First-principles data

| Crystal | Space group | System | Method | Remark | Result |
|---|---|---|---|---|---|
| SbTe₂Se₆ | C2/m, monoclinic | - | r2SCAN+rVV10 | - | real part of the dielectric function at 633 nm 24; imaginary dielectric function ε_2(633 nm) 17 |
| ScCoSi₃ | I4mm, tetragonal | - | r2SCAN | - | 3d-projected local density of states at the Fermi level per eV per scandium atom 0.37; 3d-projected local density of states at the Fermi level per eV per cobalt atom 0.35; 3p-projected local density of states at the Fermi level per eV per silicon atom 0.16 |
| Nb₅In(110) surface | P4/mmm, tetragonal | t_film = 9.6 Å | r2SCAN+rVV10 | - | density of electronic states g(E) within roughly 0.2 eV on either side of the Fermi level 1.091 states/eV per atom |
| Mn₂O(PO₄) | C2/c, monoclinic | double counting: following, bands: pbesol, kelvin: 600 | PBEsol+DMFT at 600 K with no U on the anions | - | percentage of magnetic-ion-derived states at the poorer edge of the DMFT gap E_g, reported as 0 if E_g is zero or set by a wide band 34 % |
| RuTa₄Te₄ | Ibam, orthorhombic | - | r2SCAN | - | root-mean-square band velocity at E_F 2.75 10⁵ m/s; intraband plasma frequency for a-axis polarisation 0.55 eV; plasma frequency along the b axis 0.55 eV; ω_p (E ∥ c) 3.56 eV; ratio of the largest to the intermediate plasma frequency (r2SCAN) 6.5 |
| HgCd₂F₆ | P4₂/mnm, tetragonal | - | r2SCAN | - | Hg 5d electron count per atom (filled states) 9.9; centre of gravity of the occupied Hg 5d states with respect to the top of the valence band -3.55 eV; Cd 4d electron count per atom (filled states) 9.9; centre of gravity of the occupied Cd 4d states with respect to the top of the valence band -5.18 eV; F 2p electron count per atom (filled states) 5.8; centre of gravity of the occupied F 2p states with respect to the top of the valence band -2.30 eV |
| amorphous Mg45Hf31Zr24 oxide | - | - | r2SCAN+rVV10 | a learned potential made the glass; this method failed its lab check; its conductivities tend to be low | Allen–Feldman thermal conductivity κ_AF at T = 100 K 0.434 W/mK; Allen–Feldman thermal conductivity κ_AF at T = 150 K 0.634 W/mK; Allen–Feldman thermal conductivity κ_AF at T = 200 K 0.781 W/mK; Allen–Feldman thermal conductivity κ_AF at T = 250 K 0.885 W/mK; Allen–Feldman thermal conductivity κ_AF at T = 400 K 1.04 W/mK; Allen–Feldman thermal conductivity κ_AF at T = 500 K 1.09 W/mK |
| Pm-3m CoAl(110) on Pmc21 AlGaN2(100) [wurtzite (11-20)] | - | - | r2SCAN+rVV10 | - | shortest interatomic distance across the interface 2.07 Å; dipole potential step across the interface 0.546 eV |
| Pt₅Cu₇ | C222, orthorhombic | - | r2SCAN | - | ε_2^inter(3 eV) 11; ε_2^inter(5 eV) 5.2 |
| Sn₂PtSSe₅ | P3m1, trigonal | P = 4 GPa | HISS | - | calculated energy band gap 0.51 eV |
| AlB2-type ZrB2 | P6/mmm | +2.25% shear strain between [11-20] and [1-100] | r2SCAN | - | density of electronic states g(E) within roughly 0.2 eV on either side of the Fermi level 0.098 states/eV per atom; energy relative to the unstrained structure 4.314 meV/atom; shear stress τ 5.964 GPa |
| CaFe₂C₂ | I4/mmm, tetragonal | P = 2 GPa | r2SCAN+SOC | - | density of electronic states g(E) within roughly 0.2 eV on either side of the Fermi level 0.499 states/eV per atom |
| Zn₃MnS₄ | P3m1, trigonal | - | r2SCAN and HSE06 | - | maximum longitudinal piezoelectric coefficient e_33* 0.17 C/m2; maximum longitudinal piezoelectric strain coefficient 2.3 pC/N; max. shear d coefficient 5.0 pC/N; hydrostatic piezoelectric strain coefficient (magnitude) 0.6 pC/N; maximum longitudinal piezoelectric voltage coefficient g_33* 32.4 mV m/N; (k_t²)_max 0.3 % |
| Ba2SrAu2Al2O5 | I4/mmm | - | r2SCAN | - | E_f -2.50 eV atom⁻¹ |
| β-Ga₂O₃(100)–PdTe interface | - | - | r2SCAN with HSE06 band edges | this method failed its lab check | Schottky barrier to the conduction band 1.02 eV; Schottky barrier to the valence band 3.17 eV |
| OsAl2 | I4/mmm | - | r2SCAN | - | energy above the ground-state hull 0.0 meV/atom; cohesive energy 5.73 eV atom⁻¹; density 9.79 g/cm³; SOC-corrected formation energy -0.611 eV atom⁻¹ |